First-principles data

formula  space group  method  remark  result
K$_{2}$PbZnF$_{6}$  Fm-3m  GGA-PBEsol  -  average volume per atom 17.0 Å³/atom
defect chalcopyrite ZnIn$_{2}$Te$_{4}$  -  AMSET without the carriers' screening of phonons (r²SCAN's bands fitted to HSE06's, with spin-orbit coupling)  -  AMSET thermopower at n = 10¹⁹ cm⁻³ and T = 600 K -203 μV K⁻¹; inverse electron lifetime due to polar phonons in the impurity-free crystal at 600 K 57.5 per ps; ratio of POP to total scattering rate for electrons in the pristine crystal at T = 600 K 93 %
Al on amorphous Al2O3  -  r²SCAN  a learned potential made the glass; this method failed a lab check: effective work function on HfO₂  effective gate work function φ$_{m}$,eff 3.763 eV
Y$_{3}$BiO$_{6}$  Cmc2$_{1}$  r²SCAN  has imaginary modes; without LO-TO splitting  highest Γ-point phonon frequency 575 1/cm